DFT results

| compound | symmetry | system | functional | remark | defect formation energy with E_F halfway between the VBM and CBM [eV] |
|---|---|---|---|---|---|
| InSbSe | Pm | point defect N_{Se}, site 1a at 0.6 0 0.86, in the growth that favours it most | r2SCAN+rVV10 with HSE06 band edges | - | 2.34 |
| Y4C7 | P2_1/c | point defect V_{C}, site 2a at 0 0 0, in the growth that favours it most | r2SCAN with HSE06 band edges | - | -0.31 |
| Mg₂Pt₃O₈ | C2/m, #12 | Dy atom occupying a Pt lattice site, Wyckoff position 4h (0, 0.25, 0.5), chemical potentials set by the host's decomposition phases | r2SCAN with HSE06 band edges | further charges may be stable | 1.54 |
| BeSnAsP | I2_12_12_1 | point defect V_{As}, in the growth that favours it most | r2SCAN with HSE06 band edges | - | 1.42 |
| Y2(CN2)3 | C2/m | point defect O_{N}, site 4i at 0.01 0 0.24, in equilibrium with the phases into which the crystal would decompose | r2SCAN with HSE06 band edges | - | 2.06 |
| chalcopyrite GaAs0.5P0.5 | - | point defect Cr_{Ga}, in the growth that favours it most | r2SCAN with HSE06 band edges | - | 1.43 |
| LiCa2C3H | P4/mbm | point defect B_{C}, site 2d at 0 0.5 0, in the growth that favours it most | r2SCAN with HSE06 band edges | further charges may be stable | 0.34 |
| ordered SiSe0.5S1.5 | Cm | point defect V_{Se}, in the growth that favours it most | r2SCAN+rVV10 with HSE06 band edges | - | 1.62 |
| Sr6Sc2Al4O15 | C2 | point defect F_{O}, site 4c at 0.07 0.61 0.69, in the growth that favours it most | r2SCAN with HSE06 band edges | further charges may be stable | -0.74 |
| Zr3O3N2 | Cmcm | S on N's site, in the growth that favours it most | r2SCAN with HSE06 band edges | - | 1.97 |
| stannite-type Cu2CdSnTe4 | - | point defect V_{Cd}, in the growth that favours it most | r2SCAN+rVV10 with HSE06 band edges | further charges may be stable | 0.80 |
| Ba4AgAuO6 | Cmcm | point defect O_{i}, in the growth that favours it most | r2SCAN with HSE06 band edges | further charges may be stable | 0.87 |
| delafossite AgScO2 | R-3m | point defect Sc_{i}, in equilibrium with the phases into which the crystal would decompose | r2SCAN with HSE06 band edges | - | 7.53 |
| Bi2O2(SO4) | C2/c | point defect Li_{i}, in the growth that favours it most | r2SCAN with HSE06 band edges | further charges may be stable | 1.20 |
| La2Si2O7 | P1 | interstitial O, in the growth that favours it most | r2SCAN with HSE06 band edges | further charges may be stable | 2.10 |
| CuMgInTe3 | Cm | Mg on In's site, in the growth that favours it most | r2SCAN+rVV10 with HSE06 band edges | - | 0.06 |
| CuGaTeSe | Cc | Fe on Cu's site, in the growth that favours it most | r2SCAN+rVV10 with HSE06 band edges | - | 0.68 |
| SrLaGa3O7 | Cmm2 | point defect Si_{Ga}, site 4d at 0.14 0 0.48, in the growth that favours it most | r2SCAN with HSE06 band edges | further charges may be stable | -0.95 |
| Nd(SO4)(OH) | P2_1/c | point defect Zr_{Nd}, in the growth that favours it most | r2SCAN with HSE06 band edges | - | 1.85 |
| ZnSe2O5 | Pbcn | point defect O_{i}, in equilibrium with the phases into which the crystal would decompose | r2SCAN with HSE06 band edges | further charges may be stable | 2.34 |
| KNbS2 | P63/mmc | Br on S's site, in the growth that favours it most | r2SCAN with HSE06 band edges | - | 3.07 |
| Ba(NO3)Cl | Pnma | Dy on Ba's site, in equilibrium with the phases into which the crystal would decompose | r2SCAN with HSE06 band edges | further charges may be stable | 3.04 |
| α-AgI3O8 | - | point defect V_{Ag}, site 2a at 0 0 0, in equilibrium with the phases into which the crystal would decompose | r2SCAN with HSE06 band edges | further charges may be stable | -0.08 |
| InGaS3 | Cmc21 | Ga on In's site, in the growth that favours it most | r2SCAN+rVV10 with HSE06 band edges | - | 0.40 |
| ordered Ga0.5Al0.5P | P-4m2 | point defect Mg_{Al}, in the growth that favours it most | r2SCAN with HSE06 band edges | - | 0.63 |
| Rb2GeS3 | C2/m | point defect Al_{Ge}, in the growth that favours it most | r2SCAN+rVV10 with HSE06 band edges | - | 0.40 |
| Au2(Se2O5)(SeO3)2 | C2/c | N on O's site, site 8f at 0.1 0.01 0.5, in equilibrium with the phases into which the crystal would decompose | r2SCAN with HSE06 band edges | - | 4.07 |
| M'-LuTaO4 | P2/c | point defect Lu_{Ta}, in the growth that favours it most | r2SCAN with HSE06 band edges | further charges may be stable | 0.54 |
| Ca2SnO4 | Pbam | point defect Sn_{Ca}, in the growth that favours it most | r2SCAN with HSE06 band edges | further charges may be stable | -0.37 |
| MgO | Fm-3m | point defect Cr_{i}, in the growth that favours it most | r2SCAN with HSE06 band edges | - | 8.49 |
| P4ON6 | Pnnm | O on N's site, site 8h at 0.18 0.88 0.3, in equilibrium with the phases into which the crystal would decompose | r2SCAN with HSE06 band edges | - | 1.20 |
| BiS2 | C2/m | point defect H_{i}, in the growth that favours it most | r2SCAN+rVV10 with HSE06 band edges | - | 1.22 |